First-principles data

Task: estimate the r2SCAN result for CaLaAl [P63/mmc].
Answer: ε<sub>2</sub>^inter(3 eV) 8.2 and ε<sub>2</sub>^inter(5 eV) 6.0

Q: What does r2SCAN give for ZnGa3Al [P-1]?
A: The ε<sub>2</sub>^inter(0.5 eV) is 170, the ε<sub>2</sub>^inter(0.75 eV) is 82, the ε<sub>2</sub>^inter(1 eV) is 55, the ε<sub>2</sub>^inter(1.25 eV) is 46, the ε<sub>2</sub>^inter(1.5 eV) is 45 and the ε<sub>2</sub>^inter(2 eV) is 36.

Task: estimate the r2SCAN result for P<sub>3</sub>Sc<sub>2</sub>Ti [C2/m].
Answer: ε<sub>2</sub>^inter(0.5 eV) 21, ε<sub>2</sub>^inter(0.75 eV) 13, ε<sub>2</sub>^inter(1 eV) 11, ε<sub>2</sub>^inter(1.25 eV) 10, ε<sub>2</sub>^inter(1.5 eV) 11 and ε<sub>2</sub>^inter(2 eV) 13

Task: estimate the r2SCAN+rVV10 result for BiSi<sub>2</sub>Te<sub>3</sub>Y<sub>6</sub> [C2/m].
Answer: ε<sub>2</sub>^inter(0.5 eV) 0.48, ε<sub>2</sub>^inter(0.75 eV) 0.30, ε<sub>2</sub>^inter(1 eV) 1.5, ε<sub>2</sub>^inter(1.25 eV) 6.9, ε<sub>2</sub>^inter(1.5 eV) 12 and ε<sub>2</sub>^inter(2 eV) 10

Q: What does r2SCAN give for Ba<sub>2</sub>CuGa<sub>3</sub>Zn<sub>4</sub> [P-4m2]?
A: The ε<sub>2</sub>^inter(0.5 eV) is 72, the ε<sub>2</sub>^inter(0.75 eV) is 43, the ε<sub>2</sub>^inter(1 eV) is 34, the ε<sub>2</sub>^inter(1.25 eV) is 25, the ε<sub>2</sub>^inter(1.5 eV) is 21 and the ε<sub>2</sub>^inter(2 eV) is 18.

Q: What does r2SCAN give for Ge<sub>3</sub>LaTi [P6<sub>3</sub>/mmc]?
A: The ε<sub>2</sub>^inter(3 eV) is 19 and the ε<sub>2</sub>^inter(5 eV) is 11.

Task: estimate the r2SCAN result for Au<sub>3</sub>Ga<sub>2</sub>Pt [Cmc2<sub>1</sub>].
Answer: ε<sub>2</sub>^inter(3 eV) 11 and ε<sub>2</sub>^inter(5 eV) 6.3

Q: What does r2SCAN give for C<sub>7</sub>Lu<sub>5</sub>Re<sub>2</sub> [Cmmm]?
A: The ε<sub>2</sub>^inter(3 eV) is 12 and the ε<sub>2</sub>^inter(5 eV) is 7.5.